Computed values

## BrOSc (P4/nmm, no. 129)
DFT-r2SCAN results
unit cell volume (6 atoms): 112.5 Å³

## Al3As6BiGa4 (I-4m2, no. 119)
DFT-PBEsol results
cell volume V: 670.3 Å³
number of formula units Z: 2

## Cs4H4Te2O10·10H2O (P-1, no. 2)
DFT-r2SCAN results
unit cell volume: 565.5 Å³
number of atoms in the cell: 50

## Al2S3 (aluminum sulfide) (Cc, no. 9)
PET-OMat-S+D3(BJ) (machine-learned potential) results
unit cell volume: 418.6 Å³
number of formula units Z: 4

## ScIn3O3 (scandium indium oxide) (P4/mmm, no. 123)
DFT-r2SCAN results
cell volume V (Z = 1): 110.8 Å³

## TaWTi6C8 (tantalum tungsten titanium carbide) (P2/m, no. 10)
DFT-PBEsol results
unit-cell volume (Z = 1): 161.3 Å³

## intermetallic Pt8Pd (I4/mmm, no. 139)
DFT-r2SCAN results
unit cell volume: 274.2 Å³
number of atoms in the cell: 18

## C2H3N2Cl2 (P-1, no. 2)
r²SCAN+D4 results
cell volume: 244.4 Å³
number of atoms in the cell: 18

## STeV (P-6m2, no. 187)
r²SCAN+D3(BJ) results
unit-cell volume: 127.2 Å³
number of formula units Z: 2
volume per atom: 21.20 Å³

## AgLi2PS4 (I-42m, no. 121)
DFT-r2SCAN results
unit-cell volume: 318.1 Å³
number of atoms in the cell: 16

## Cs2SiF6 (Fm-3m)
DFT-PBE results
unit cell volume (Z = 4): 725.3 Å³

## Zr2RuN (zirconium ruthenium nitride) (P63/mmc, no. 194)
DFT-PBEsol results
unit cell volume: 118.1 Å³
number of formula units Z: 2

## intermetallic Ag2In3Bi (Fmm2, no. 42)
BEEF-vdW results
cell volume V (24 atoms): 619.7 Å³

## K2ZrTaS6 (potassium zirconium tantalum sulfide) (Fm-3m, no. 225)
DFT-HSE06 results
conventional cell volume: 956.1 Å³
number of atoms in the cell: 40

## Ge6Si5Sn (Pm, no. 6)
PET-OMat-S (machine-learned potential) results
unit cell volume: 277.3 Å³
number of formula units Z: 1

## Ag2BrCl2I (P1, no. 1)
r²SCAN+D3(BJ) results
unit-cell volume: 329.3 Å³
number of formula units Z: 2

## Hf2TiN (hafnium titanium nitride) (Immm, no. 71)
DFT-r2SCAN results
unit cell volume: 129.8 Å³
number of atoms in the cell: 8

## C18H4F4N4Te4 (P-1, no. 2)
r²SCAN+D3(BJ) results
unit-cell volume: 472.9 Å³
number of formula units Z: 1

## intermetallic La3CaMg2 (P4/mmm, no. 123)
AM05 results
volume of the unit cell: 197.3 Å³
number of formula units Z: 1
volume per atom: 32.88 Å³

## C7H15NO4 (P21, no. 4)
r²SCAN+rVV10 results
unit cell volume (54 atoms): 398.5 Å³

## Au2TlBi2 (C2/m)
r²SCAN+rVV10 results
unit cell volume (10 atoms): 268.7 Å³
volume per atom: 26.87 Å³

## HfTi3N4 (Pm-3m)
PET-OMAD-S (machine-learned potential) results
volume of the conventional unit cell: 79.22 Å³
number of formula units Z: 1
volume per atom: 9.903 Å³

## IMgNaTe (P3m1, no. 156)
DFT-r2SCAN results
volume of the unit cell (Z = 1): 134.7 Å³
volume per atom: 33.68 Å³

## COTe (R3m)
optB88-vdW results
unit cell volume (hexagonal axes, 9 atoms): 241.1 Å³